MoTl2NaCl6 [R-3m] / r²SCAN+U+rVV10 / magnetic moment 0.00 μB/formula unit
α-titanium trichloride / DFT-LDA / magnetic moment 1.0 μB/formula unit
Fe5Ir7 [Cmmm] / r2SCAN meta-GGA (remark: not the ground state) / magnetic moment 15.30 μB/formula unit
rock-salt silver fluoride [Fm-3m] / HSEsol / magnetic moment 0.00 μB/formula unit
MgTeCl6 [R3] / r²SCAN+rVV10 / magnetic moment 0.00 μB/formula unit
SrMnIn2 [I4/mmm] / DFT (PBE) (remark: not the ground state) / magnetic moment 3.81 μB/formula unit
V2MnF6 [P42/mnm] / r²SCAN+U / magnetic moment 1.00 μB/formula unit
NbCuBe [Imma] / r2SCAN meta-GGA / magnetic moment 0.00 μB/formula unit